crystal  space group  system  theory  remark  energy of substitution [eV]
CdZn2Te3  C2221  Hg substituting for Zn (site 2 of 2), substitution level 1/8  GAM  doubtful: it includes the strain energy of another functional's geometry  0.61